DFT results

Q: What does r2SCAN+U+rVV10 give for K6Fe3Br14 (P1, No. 1)?
A: The unit cell volume is 736.2 Å³, the number of formula units Z is 1 and the volume per atom is 32.01 Å³.

Q: What does r²SCAN give for Ag2MgO2 (P-1, No. 2)?
A: The unit cell volume (Z = 16) is 1150 Å³.

Task: estimate the SevenNet-l3i5 (machine-learned potential) result for HfZrCoNi3Si4 (P2, No. 3).
Answer: unit cell volume (Z = 1) 136.7 Å³ and volume per atom 13.67 Å³

Q: What does PET-OMAD-S (machine-learned potential) give for ordered Mg0.125Zn0.875Te (I-42m, No. 121)?
A: The unit cell volume (32 atoms) is 916.5 Å³.

Task: estimate the rev-vdW-DF2 result for TiTaPtS6 (P1, No. 1) (remark: doubtful: it relaxed to a cell whose proportions differ from the given one's by over 8%).
Answer: unit cell volume (Z = 1) 173.7 Å³

Task: estimate the GGA-PBE result for CoCuIn (P3m1).
Answer: unit cell volume 44.12 Å³, number of formula units Z 1 and volume per atom 14.71 Å³

Q: What does MS0 give for In2Ga2Sb3As (R3m, No. 160)?
A: The unit cell volume (hexagonal axes) is 729.1 Å³ and the number of formula units Z is 3.

Task: estimate the r²SCAN result for Hf5Au3 (P4/mmm, No. 123).
Answer: unit cell volume (8 atoms) 160.5 Å³

Task: estimate the r²SCAN result for L21 SmAg2In.
Answer: unit cell volume (16 atoms) 347.2 Å³ and volume per atom 21.70 Å³

Q: What does r²SCAN give for Al3O5H (C2/c, No. 15)?
A: The unit cell volume is 280.4 Å³ and the number of atoms in the cell is 36.

Task: estimate the r²SCAN result for MgAlInHfO6 (R3, No. 146).
Answer: unit cell volume (hexagonal axes) 329.0 Å³ and number of formula units Z 3

Task: estimate the mBEEF result for HfSiO4 (hafnium silicate) (F-43m, No. 216).
Answer: unit cell volume 540.3 Å³ and number of atoms in the cell 24

Q: What does r2SCAN+rVV10 give for MgZnS2 (R3m, No. 160)?
A: The unit cell volume (hexagonal axes) is 250.2 Å³ and the number of formula units Z is 3.

Task: estimate the GGA-PBEsol result for CoNiCu2 (P4mm, No. 99).
Answer: unit cell volume 43.38 Å³ and number of atoms in the cell 4

Q: What does r²SCAN give for PbHg10Ge4Te20 (I-4, No. 82)?
A: The unit cell volume (Z = 2) is 2390 Å³.

Task: estimate the MACE-MPA-0 (machine-learned potential) result for Hf2Ta3V2C7 (R3m).
Answer: unit cell volume (hexagonal axes) 459.3 Å³, number of formula units Z 3 and volume per atom 10.94 Å³

Q: What does r²SCAN give for YZrNi2Al (Imm2, No. 44)?
A: The unit cell volume (10 atoms) is 173.2 Å³ and the volume per atom is 17.32 Å³.

Q: What does HSE give for Ti2RuNiBi2 (I-42d, No. 122)?
A: The unit cell volume is 456.2 Å³ and the number of atoms in the cell is 24.

Task: estimate the r²SCAN result for Cu4Au4Ga (I4/mmm, No. 139).
Answer: unit cell volume (Z = 2) 265.1 Å³ and volume per atom 14.73 Å³

Task: estimate the r²SCAN result for MgZnPt2O6 (R3).
Answer: unit cell volume (hexagonal axes) 316.6 Å³ and number of formula units Z 3

Task: estimate the PET-OMat-S (machine-learned potential) result for ordered Sn0.125Si0.375Ge0.5 (Cm, No. 8).
Answer: unit cell volume (16 atoms) 380.8 Å³

Task: estimate the r²SCAN result for ScFe2Ga (I4/mmm, No. 139).
Answer: unit cell volume 118.2 Å³ and number of atoms in the cell 8

Task: estimate the r2SCAN+U result for CoScI4F (P-42c, No. 112).
Answer: unit cell volume (14 atoms) 514.2 Å³

Task: estimate the PET-OMat-S (machine-learned potential) result for Mg3CdHg2Se2Te4 (P1, No. 1).
Answer: unit cell volume 395.9 Å³, number of atoms in the cell 12 and volume per atom 32.99 Å³